DD-RSH-CAM run on Nb2Mg3O8 in Cmce, Vac_O defect, Wyck. 8f, x/a = 0, y/b = 0.24, z/c = 0.23 (remark: further charges may be stable) finished: (2+/+) defect level above the top of the valence band = 5.50 eV, (2+/+) defect level below the bottom of the conduction band = 2.45 eV, (+/0) defect level above the top of the valence band = 5.66 eV, (+/0) defect level below the bottom of the conduction band = 2.29 eV, (0/−) defect level above the top of the valence band = 6.69 eV, (0/−) defect level below the bottom of the conduction band = 1.26 eV
r2SCAN run on Ba3O2S in P-3m1 finished: conduction-band density-of-states effective mass = 1.2 mₑ, CB effective density of states at 300 K = 3.2e+19 per cm³, gap to the next-higher conduction band = 1.58 eV, hole effective mass m_p* = 2.0 mₑ, hole density-of-states effective mass = 3.6 mₑ, effective DOS N_v (T = 300 K) = 1.7e+20 per cm³
r²SCAN with HSE06's shift run on a-In2O3–Al2O3–SnO2–Ga2O3 (32.5 mol% In2O3, 24.8 mol% Al2O3, 29.1 mol% SnO2, 13.7 mol% Ga2O3) (remark: a learned potential made the glass) finished: real part of the refractive index at 633 nm = 1.959
r2SCAN run on AmGa4BaO8 in Imm2 finished: computed electronic band gap = 0.00 eV